{"formula": "ZrCo5P2", "sg": "Immm, orthorhombic", "xc": "r2SCAN meta-GGA", "resistivity–mean free path product along the worst axis [×10⁻¹⁶ Ω m²]": 46.1}
{"formula": "FeAlF6", "sg": "R-3, rhombohedral", "xc": "r2SCAN+U", "formation energy from the elements [eV per atom]": -3.25}
{"formula": "Zr2Fe3Ir", "sg": "R-3m, rhombohedral", "xc": "r2SCAN+SOC", "spin-only saturation magnetization μ₀M_s [T]": 0.83}
{"formula": "fibrous red P", "case": "(-2 2 1) surface plane, terminated by P (out of 6 P), with 3 P (out of 7 P), 4 P, 4 P (out of 7 P), 5 P (out of 6 P) and 8 P beneath", "xc": "r2SCAN+rVV10", "outward shift δz of outer P atoms with respect to mid-slab [angstrom]": 0.11}
{"formula": "Mg3HfPd4", "sg": "P4/mmm, tetragonal", "xc": "r2SCAN meta-GGA", "modulus of rigidity [GPa]": 32.2, "modulus of elasticity [GPa]": 87.3, "negative ratio of transverse to axial strain": 0.36, "density [g/cm^3]": 8.50, "bulk modulus [GPa]": 101, "universal anisotropy index A^U": 2.7}
{"formula": "Cs3SiF7", "sg": "P4/mbm, tetragonal", "case": "mobile electrons", "xc": "r2SCAN+SOC", "Seebeck coefficient at 600 K and a carrier concentration of 1e+18 cm⁻³ [μV K⁻¹]": -481, "Seebeck coefficient at 600 K and a carrier concentration of 1e+19 cm⁻³ [μV K⁻¹]": -285, "Seebeck coefficient at 600 K and a carrier concentration of 1e+20 cm⁻³ [μV K⁻¹]": -114}
{"formula": "BaGdO2", "sg": "R-3m", "xc": "SevenNet-l3i5 (machine-learned potential)", "lowest optical-branch frequency at the BZ center (negative for an imaginary mode) [1/cm]": 59.16}
{"formula": "Ca4ScHf3As8", "sg": "R-3m, rhombohedral", "xc": "r2SCAN meta-GGA", "ε″ (interband, 3 eV)": 5.6, "ε″ (interband, 5 eV)": 11}
{"formula": "Fm-3m Li2O(111) on Fd-3m Ge(100)", "xc": "r2SCAN+rVV10 with HSE06 band edges", "valence band lineup (film measured from the substrate) [eV]": -2.61, "conduction band lineup (film measured from the substrate) [eV]": 3.39}
{"formula": "FeAu3O6", "sg": "C2/m, monoclinic", "xc": "r2SCAN+U", "Fe root mean square displacement (1D RMSD) at 298 K [angstrom]": 0.073, "Au root mean square displacement (1D RMSD) at 298 K [angstrom]": 0.067, "O root mean square displacement (1D RMSD) at 298 K [angstrom]": 0.092}
{"formula": "low quartz (SiO2)", "case": "As_Si-B_Si", "xc": "HSE06 hybrid DFT", "pair binding energy (positive if bound) for As_Si^{•} + B_Si^{×} -> (As_Si-B_Si)^{•} [eV]": 0.25, "pair binding energy (positive if bound) for As_Si^{•} + B_Si′ -> (As_Si-B_Si)^{×} [eV]": 1.42}
{"formula": "Ti4Fe", "sg": "I4/m, tetragonal", "xc": "AM05", "mean density of states in a window of roughly ±0.2 eV centred on E_F [states/eV per atom]": 1.355}
{"formula": "Ag3Sb", "sg": "Pmmn, orthorhombic", "xc": "r2SCAN meta-GGA", "average Bader charge of Ag [e]": 0.03, "average Bader charge of Sb [e]": -0.10}
{"formula": "Na2InUTe4", "sg": "P2/m", "xc": "r2SCAN+rVV10", "computed band gap [eV]": 0.00}
{"formula": "Cs2RbOsO4", "sg": "C2, monoclinic", "xc": "r2SCAN meta-GGA", "m_e* [m_e]": 2.30}
{"formula": "I-42d CuGaS2(103) on I-42d CuBSe2(103)", "xc": "r2SCAN+rVV10", "remark": "not checked against measurements", "valence band lineup (film measured from the substrate) [eV]": -0.36, "conduction band lineup (film measured from the substrate) [eV]": -0.73}
{"formula": "TaNbInC", "sg": "P-3m1, trigonal", "xc": "MACE-MPA-0 (machine-learned potential)", "lowest optical-branch frequency at the BZ center (negative for an imaginary mode) [1/cm]": 50.45}
{"formula": "Au5Zn4", "sg": "Immm, orthorhombic", "xc": "r2SCAN meta-GGA", "principal component of the electric field gradient at the zinc site [×10²¹ V/m²]": 2.21, "asymmetry parameter η of the Zn EFG tensor": 0.77, "absolute value of eQV_zz/h at the zinc nucleus [MHz]": 6.53, "maximum zinc nuclear quadrupole resonance (NQR) frequency [MHz]": 1.79}
{"formula": "K2Pb3F8", "sg": "C2/m, monoclinic", "xc": "r2SCAN shifted to the HSE06 gap", "refractive index at 589 nm normal to the bc plane": 1.59, "b-axis refractive index at 589 nm": 1.63, "n (E ∥ c, λ = 589 nm)": 1.63}
{"formula": "Chevrel-phase Mo3Te4", "case": "for T = 300 K", "xc": "r2SCAN meta-GGA", "100 × F_cubic/F_harmonic at classical thermal displacements": 18, "four-phonon percentage of the total scattering rate of heat-carrying phonons": 3, "percent of lattice heat conduction due to interband phonon tunneling": 2}
{"formula": "ZrCoGe2Si2", "sg": "R3m, rhombohedral", "case": "fixed TiCoGe2Si2 cell", "xc": "r2SCAN+rVV10", "mean density of states in a window of roughly ±0.2 eV centred on E_F [states/eV per atom]": 0.243}
{"formula": "Ti2P", "sg": "P-62m, hexagonal", "xc": "r2SCAN meta-GGA", "SC gap [meV]": 0.96, "relative spread of the superconducting gap [%]": 49, "superconducting London penetration depth [nm]": 110, "ξ [nm]": 26, "electronic heat capacity coefficient renormalised by electron-phonon coupling [mJ/(K² mol of formula units)]": 8.3, "electronic density of states N(E_F) for both spin directions [per eV per atom]": 0.70}
{"formula": "Sr2CaS3", "sg": "P-3m1", "xc": "r2SCAN+rVV10", "remark": "without LO-TO splitting", "maximum zone-center phonon frequency (no LO-TO splitting) [1/cm]": 297}
{"formula": "PdTiO4", "sg": "I4_1md, tetragonal", "xc": "r2SCANh", "computed band gap [eV]": 1.77}